Computed values

compound & space group & case & functional & remark & result \\
\hline
NaSr$_3$RhO$_6$ & R-3c & - & r2SCAN & - & rms atomic displacement of sodium per Cartesian direction at 298 K 0.095 angstrom; rms atomic displacement of strontium per Cartesian direction at 298 K 0.078 angstrom; rms atomic displacement of rhodium per Cartesian direction at 298 K 0.059 angstrom; rms atomic displacement of oxygen per Cartesian direction at 298 K 0.084 angstrom \\
ordered In$_{0.5}$Al$_{0.5}$Te & R-3m & - & optB88-vdW & - & formation energy per atom -0.4 eV atom⁻¹ \\
Th$_6$Cd$_7$ & Pbam & - & r2SCAN & - & Th 6d orbital occupancy per atom 3.4; E$_F$-referenced center of mass of the occupied Th 6d partial DOS -1.43 eV; Th 5f orbital occupancy per atom 0.4; E$_F$-referenced center of mass of the occupied Th 5f partial DOS -0.87 eV; Cd 4d orbital occupancy per atom 9.9; E$_F$-referenced center of mass of the occupied Cd 4d partial DOS -8.99 eV \\
CaLaCu$_2$ & Amm2 & - & r2SCAN & - & magnitude of the La quadrupole coupling constant 20.7 MHz; highest pure quadrupole resonance frequency of lanthanum 4.23 MHz \\
YNb$_2$Ge$_2$ & I4/mmm & - & PBEsol & without LO-TO splitting & top zone-centre optical mode 282 cm^-1 \\
(100) RuTiZr2N4 surface & P21/m, monoclinic & d_slab = 10.2 Å & HSEsol & - & theoretical E$_{gap}$ 0.0 eV \\
Na3B20 & Cmmm & neutral B vacancy (site 4 of 6), 46-atom cell & r2SCAN & - & average outward movement of the atoms coordinating the defect site 0.036 angstrom; largest displacement magnitude among host-lattice atoms 0.221 angstrom \\
Ca$_2$AlSi & P2$_1$/m & - & r2SCAN & - & optical reflectivity R at 450 nm 42 %; optical reflectivity R at 550 nm 44 %; optical reflectivity R at 633 nm 45 %; optical reflectivity R at 650 nm 44 % \\